- β-cadmium diphosphide: r2SCAN meta-GGA net magnetization 0.00 μB/atom
- MnNiRhTa (I-4m2), +1.5% uniaxial strain along [001]: r2SCAN meta-GGA net magnetization 0.00 μB/atom
- AsGaSZn (R3m): r2SCANh net magnetization 0.00 μB/atom
- CaCoNiSi2 (I-4m2): GGA-PBEsol net magnetization 0.00 μB/atom
- Ba7Sr6 (Cm): r2SCAN meta-GGA net magnetization 0.00 μB/atom
- B4Fe2Mn (Immm): r2SCAN meta-GGA net magnetization 0.00 μB/atom
- YTh3C2As2 (R3m): r2SCAN meta-GGA net magnetization 0.00 μB/atom
- CuF6MgNa (P312): r2SCAN meta-GGA net magnetization 0.00 μB/atom
- BMn2W (Cmcm): r2SCAN meta-GGA net magnetization 0.00 μB/atom
- Fe8NbZr3 (R3m): r2SCAN meta-GGA net magnetization 1.22 μB/atom
- EuTa2O6 (Pnma): r2SCAN meta-GGA net magnetization 0.00 μB/atom
- Al2CsCuZn12 (P-62m): r2SCAN+rVV10 net magnetization 0.00 μB/atom
- LuMgO6SnY (P2_1): r2SCAN meta-GGA net magnetization 0.00 μB/atom
- YS2 (P21/c): r2SCAN meta-GGA net magnetization 0.00 μB/atom
- Ba3Sn2 (P4/mbm): r2SCAN+rVV10 (remark: the magnetic order is undecided) net magnetization 0.09 μB/atom
- HgSb4Te7 (P-3m1): r2SCAN+D4 net magnetization 0.00 μB/atom